Calculations on CaMnCmTiO6 (Pc, no. 7) with r2SCAN+U yield a unit-cell volume (20 atoms) of 230.6 Å³.
With r2SCAN, we obtain for ScCu4Al (F-43m) a volume of the conventional unit cell of 327.4 Å³, a number of atoms in the cell of 24 and a volume per atom of 13.64 Å³.
With MS2, we obtain for Ag2 Rb1 S4 Sb1 (P3221, no. 154) a volume of the conventional unit cell (24 atoms) of 644.2 Å³ and a volume per atom of 26.84 Å³.
With mBEEF, we obtain for Al5 W1 (P6322, no. 182) a conventional cell volume of 179.2 Å³ and a number of atoms in the cell of 12.
Calculations on Al1 Ga1 P2 (P-4m2, no. 115) with SevenNet-l3i5 (machine-learned potential) yield a unit cell volume (4 atoms) of 83.29 Å³.
Calculations on Al1 Be1 (Pm-3m, no. 221) with LDA yield a cell volume of 23.71 Å³, a number of formula units Z of 1 and a volume per atom of 11.85 Å³.
Calculations on Hf1 Se1 Ta1 Te3 (P1, no. 1) with r2SCAN+D3(BJ) yield a volume of the unit cell (Z = 1) of 165.1 Å³.
Calculations on Cu3 Te2 (P-3m1, no. 164) with HISS yield a volume of the conventional unit cell (5 atoms) of 99.46 Å³ and a volume per atom of 19.89 Å³.
Calculations on Al2 Cs2 O3 S1 (R-3m, no. 166) with PBE yield a conventional cell volume (hexagonal axes) of 502.9 Å³ and a number of formula units Z of 3.
With PBEsol, we obtain for Mn2 V6 Zr1 (C2/m, no. 12) a volume of the unit cell of 236.7 Å³ and a number of atoms in the cell of 18.
With HSE03+SOC, we obtain for Rh1 Zr3 (Pm-3n, no. 223) a cell volume (8 atoms) of 158.5 Å³.
Calculations on Bi1 Cl1 O1 (P4/nmm, no. 129) with TPSS yield a cell volume V of 117.0 Å³, a number of formula units Z of 2 and a volume per atom of 19.50 Å³.
Calculations on Ta2B (I4/mcm) with LDA yield a volume of the unit cell of 158.1 Å³ and a number of atoms in the cell of 12.
Calculations on Li1 Pb1 Yb1 (P-6m2, no. 187) with r2SCAN yield a unit cell volume (Z = 3) of 222.0 Å³.
Calculations on In1 La1 Se2 (Amm2, no. 38) with mBEEF yield a volume of the unit cell of 213.4 Å³ and a number of atoms in the cell of 8.
With Stillinger-Weber (force field), we obtain for Cd3 Hg1 S2 Se2 (R3m, no. 160) a unit cell volume (hexagonal axes) of 630.9 Å³ and a number of formula units Z of 3.
With PBE, we obtain for Cl1 N1 Os2 P2 (Pc, no. 7) a cell volume of 170.3 Å³ and a number of formula units Z of 2.
With r2SCAN, we obtain for Ag1 Ba2 Te4 (P-4m2, no. 115) a conventional cell volume of 243.9 Å³, a number of atoms in the cell of 7 and a volume per atom of 34.84 Å³.
Calculations on B5 Ga1 N6 (P-62m, no. 189) with rev-vdW-DF2 yield a volume of the conventional unit cell of 115.7 Å³ and a number of atoms in the cell of 12.
With PBEsol, we obtain for N1 S1 Sn2 (P4/mmm, no. 123) a unit cell volume of 79.36 Å³, a number of atoms in the cell of 4 and a volume per atom of 19.84 Å³.
Calculations on C1 Mo2 N2 Zr1 (P3m1, no. 156) with PBEsol yield a volume of the conventional unit cell (6 atoms) of 63.88 Å³.
With PBEsol, we obtain for Cr2 Ir1 (Fd-3m, no. 227) a unit cell volume (24 atoms) of 287.9 Å³.
With TPSSh, we obtain for Hg3 S1 Te3 Zn1 (R3m, no. 160) a conventional cell volume (hexagonal axes) of 754.3 Å³ and a number of formula units Z of 3.
With r2SCAN, we obtain for Ir2 Li2 Ni1 Zn1 (Amm2, no. 38) a cell volume of 150.7 Å³, a number of formula units Z of 2 and a volume per atom of 12.56 Å³.